r2SCAN with HSE06 band edges run on monoclinic anhydrous sodium thiosulfate in P21/c, #14 (remark: only lower bounds) finished: n type limit below conduction band = 2.23 eV
r2SCAN with HSE06 band edges run on monoclinic silver(I) tellurite in P21/c, #14 finished: n type limit below conduction band = 1.40 eV
r2SCAN with HSE06 band edges run on tetragonal ZnBa2F6 in I4/mmm, #139 (remark: only lower bounds) finished: n type limit below conduction band = 2.30 eV
r2SCAN+rVV10 with HSE06 band edges run on triclinic C7H14N2O4 in P-1, #2 (remark: only lower bounds) finished: n type limit below conduction band = 2.28 eV